r²SCAN gives tetragonal ordered Zr0.5Ti0.5N [P4/mmm] a C_V at 50 K of 4.0 J/(mol K), a C_V at 100 K of 15.0 J/(mol K), a C_V at 200 K of 30.8 J/(mol K), a C_V at 298 K of 38.8 J/(mol K), a C_V at 600 K of 46.6 J/(mol K) and a C_V at 1000 K of 48.6 J/(mol K). r2SCAN+U gives orthorhombic V4CaO10 [Pmm2] a C_V at 50 K of 38 J/(mol K), a C_V at 100 K of 106 J/(mol K), a C_V at 200 K of 213 J/(mol K), a C_V at 298 K of 270 J/(mol K), a C_V at 600 K of 338 J/(mol K) and a C_V at 1000 K of 360 J/(mol K). r²SCAN gives cubic Na3SbO3 [I-43m] a C_V at 50 K of 27.3 J/(mol K), a C_V at 100 K of 75.6 J/(mol K), a C_V at 200 K of 127.4 J/(mol K), a C_V at 298 K of 148.4 J/(mol K), a C_V at 600 K of 166.6 J/(mol K) and a C_V at 1000 K of 171.5 J/(mol K). r²SCAN gives LiLa4CuO8 [Cmmm] a C_V at 50 K of 60 J/(mol K), a C_V at 100 K of 146 J/(mol K), a C_V at 200 K of 244 J/(mol K), a C_V at 298 K of 288 J/(mol K), a C_V at 600 K of 330 J/(mol K) and a C_V at 1000 K of 343 J/(mol K). r²SCAN gives monoclinic KCO2N3 [P2_1/c] a C_V at 50 K of 39.2 J/(mol K), a C_V at 100 K of 69.3 J/(mol K), a C_V at 200 K of 94.5 J/(mol K), a C_V at 298 K of 111.3 J/(mol K), a C_V at 600 K of 142.1 J/(mol K) and a C_V at 1000 K of 158.9 J/(mol K). r²SCAN gives monoclinic Ti2CrAl2CuS8 [Cm] a C_V at 50 K of 45 J/(mol K), a C_V at 100 K of 144 J/(mol K), a C_V at 200 K of 263 J/(mol K), a C_V at 298 K of 305 J/(mol K), a C_V at 600 K of 337 J/(mol K) and a C_V at 1000 K of 344 J/(mol K). r²SCAN predicts that tetragonal Al5Ni2Zr [I4/mmm] has a C_V at 50 K of 22.4 J/(mol K), a C_V at 100 K of 84.8 J/(mol K), a C_V at 200 K of 153.6 J/(mol K), a C_V at 298 K of 176.0 J/(mol K), a C_V at 600 K of 193.6 J/(mol K) and a C_V at 1000 K of 197.6 J/(mol K). r²SCAN gives hollandite-type Ru6BaO12 a C_V at 50 K of 48 J/(mol K), a C_V at 100 K of 127 J/(mol K), a C_V at 200 K of 270 J/(mol K), a C_V at 298 K of 353 J/(mol K), a C_V at 600 K of 437 J/(mol K) and a C_V at 1000 K of 460 J/(mol K). r²SCAN predicts that tetragonal Cu2MgNd2 [P4/mbm] has a C_V at 50 K of 58.5 J/(mol K), a C_V at 100 K of 98.5 J/(mol K), a C_V at 200 K of 117.0 J/(mol K), a C_V at 298 K of 121.0 J/(mol K), a C_V at 600 K of 124.0 J/(mol K) and a C_V at 1000 K of 124.5 J/(mol K). r2SCAN+U predicts that cubic potassium cobalt fluoride (KCoF3) has a C_V at 50 K of 27.0 J/(mol K), a C_V at 100 K of 65.5 J/(mol K), a C_V at 200 K of 99.0 J/(mol K), a C_V at 298 K of 111.5 J/(mol K), a C_V at 600 K of 121.0 J/(mol K) and a C_V at 1000 K of 123.5 J/(mol K). Experimentally, it has a heat capacity of 120.7 J/(mol K) (cubic perovskite, 298 K). r²SCAN gives GaTi3C2 MAX phase a C_V at 50 K of 13.8 J/(mol K), a C_V at 100 K of 42.6 J/(mol K), a C_V at 200 K of 88.2 J/(mol K), a C_V at 298 K of 112.8 J/(mol K), a C_V at 600 K of 138.0 J/(mol K) and a C_V at 1000 K of 145.2 J/(mol K). r²SCAN gives Ba2YAuO6 [Fm-3m] a C_V at 50 K of 49 J/(mol K), a C_V at 100 K of 110 J/(mol K), a C_V at 200 K of 174 J/(mol K), a C_V at 298 K of 205 J/(mol K), a C_V at 600 K of 236 J/(mol K) and a C_V at 1000 K of 244 J/(mol K). r²SCAN gives AgScCr2O8 [I-4m2] a C_V at 50 K of 48 J/(mol K), a C_V at 100 K of 113 J/(mol K), a C_V at 200 K of 185 J/(mol K), a C_V at 298 K of 223 J/(mol K), a C_V at 600 K of 271 J/(mol K) and a C_V at 1000 K of 288 J/(mol K). r2SCAN+U predicts that trigonal MnMgSbO6 [P-31c] has a C_V at 50 K of 18.0 J/(mol K), a C_V at 100 K of 56.7 J/(mol K), a C_V at 200 K of 126.9 J/(mol K), a C_V at 298 K of 166.5 J/(mol K), a C_V at 600 K of 207.0 J/(mol K) and a C_V at 1000 K of 217.8 J/(mol K). r²SCAN predicts that orthorhombic strontium metavanadate (SrV2O6) [Pnma] has a C_V at 50 K of 25.2 J/(mol K), a C_V at 100 K of 71.1 J/(mol K), a C_V at 200 K of 133.2 J/(mol K), a C_V at 298 K of 164.7 J/(mol K), a C_V at 600 K of 203.4 J/(mol K) and a C_V at 1000 K of 216.0 J/(mol K). r²SCAN gives green phase CuHo2BaO5 a C_V at 50 K of 37.8 J/(mol K), a C_V at 100 K of 91.8 J/(mol K), a C_V at 200 K of 158.4 J/(mol K), a C_V at 298 K of 188.1 J/(mol K), a C_V at 600 K of 214.2 J/(mol K) and a C_V at 1000 K of 220.5 J/(mol K).